Calculated properties

compound  space group  method  result
Au5 La6 Sn1  #65  r²SCAN  density of states at the Fermi level with spin-orbit coupling 0.68 per eV per atom
Gd2YMg3AgAu2  Amm2  r²SCAN  density of states at the Fermi level with spin-orbit coupling 0.67 per eV per atom
Co2 Pd1 Sn4  #166  r²SCAN  density of states at the Fermi level with spin-orbit coupling 0.53 per eV per atom
Ag2 Au3 Pt2  #12  r²SCAN  density of states at the Fermi level with spin-orbit coupling 0.39 per eV per atom
Fr1 H2 Pd1  #63  r²SCAN  density of states at the Fermi level with spin-orbit coupling 0.15 per eV per atom
Ag2 Al1 Se4 Sn1  #82  r²SCAN+rVV10  density of states at the Fermi level with spin-orbit coupling 0.33 per eV per atom
Ir3 Pt3 Zr2  #47  r²SCAN  density of states at the Fermi level with spin-orbit coupling 0.52 per eV per atom; cohesive energy including spin-orbit coupling 6.65 eV atom⁻¹
Cs2Gd2Bi2S  I4/mmm  r²SCAN+rVV10  density of states at the Fermi level with spin-orbit coupling 0.24 per eV per atom
Ge2 La2 Sn1  #127  r²SCAN  density of states at the Fermi level with spin-orbit coupling 0.43 per eV per atom
Al7 Ir2 Mg3  #15  r²SCAN  density of states at the Fermi level with spin-orbit coupling 0.32 per eV per atom; cohesive energy including spin-orbit coupling 4.02 eV atom⁻¹
Mn2 Pd3 Pt2  #12  r²SCAN  density of states at the Fermi level with spin-orbit coupling 0.80 per eV per atom
LaPtAs  P63/mmc  r²SCAN  density of states at the Fermi level with spin-orbit coupling 0.20 per eV per atom